Simulation summary

r²SCAN run on rhombohedral lutetium oxyfluoride (R3̄m) finished: cell volume V (hexagonal axes) = 222.8 Å³, number of atoms in the cell = 18
revPBE run on rhombohedral As5 Ga1 In4 (R3m) finished: cell volume V (hexagonal axes, 30 atoms) = 891.9 Å³